HSE06 with spin–orbit coupling gives Ba4VN4 in P-1 an intrinsic S at T = 300 K along the principal axis with the smallest σ of -411 uV/K, an intrinsic S at T = 600 K along the principal axis with the smallest σ of -308 uV/K and an intrinsic S at T = 900 K along the principal axis with the smallest σ of -264 uV/K. PBEsol+DMFT predicts that a neutral B vacancy in CaRu2BGe2 in P4/mmm (24-atom cell) has a maximum dynamically screened moment of a d shell in the paramagnetic state of 0.057 Bohr magnetons and a maximum short-time (τ = 0) d-shell moment of 1.431 Bohr magnetons. r2SCAN predicts that AgTaO2(SeO3) in Pbcm has a stiffness coefficient c11 of 179 GPa, a stiffness coefficient c12 of 41.3 GPa, a stiffness coefficient c13 of 50.9 GPa, a stiffness coefficient c22 of 110 GPa, a stiffness coefficient c23 of 63.3 GPa and a stiffness coefficient c33 of 190 GPa. GW (G0W0@HSE06) predicts that Al2 Ga2 N5 Sc1 in No. 160 has a calculated energy band gap of 4.14 eV. PBEsol predicts that Ge1 Sn1 Te1 in No. 129 has a calculated density of 6.925 g/cc, a mean nearest-neighbour distance of 2.928 Å, an a-axis lattice constant of 3.825 Å, a cell length c of 10.46 Å and a mean bond length between the Sn site and its 9 nearest neighbours of 3.167 Å. r2SCAN predicts that F5 Ra1 Rh1 in No. 71 has an electron m* (∥ a) of 0.28 m0, a b-axis electron effective mass of 6.0 m0 and a me*[001] of 10 m0. LDA predicts that BaIrPtO6 in P312 (-0.5% biaxial strain in the (0001) plane) (remark: doubtful) has a cell volume per atom of 14.5 Å3/atom. DD-r²SCANH predicts that FrAgS in Cmcm has a calculated energy band gap of 3.61 eV.